Computed values

Zr₆RhSb₂ (P-62m, no. 189) by r2SCAN -> Rh-site V_zz 19.2 ×10²¹ V/m², η_Q(Rh) 0.00, Sb-site V_zz 0.70 ×10²¹ V/m², η_Q(Sb) 0.00, unsigned quadrupole coupling constant (QCC) of Sb 9.18 MHz, frequency of the uppermost Sb NQR line 2.75 MHz
Sr2ZnRhO6 (P21/c) by r²SCAN and HSE06 -> optical dielectric constant 7.43, ionic contribution to the dielectric constant 25.4, index of refraction (n) 2.73, birefringence δ 0.033, reflectance R (hν < E_g) 0.215, α_el 19.9 Å³ per formula unit
Fr₂RbEuCl₆ (R-3m, no. 166) by r²SCAN+rVV10 -> μ_Eu 6.10 μ_B, μ_Cl -0.03 μ_B
amorphous Al51Hf26Y23 oxide by r²SCAN+rVV10 (remark: a learned potential made the glass) -> dens. 5.511 g/cm^3, E 127.243 GPa, average coordination number of the cations 5.432, avg. bond length 2.030 Å, ΔE_form -3.499 eV atom⁻¹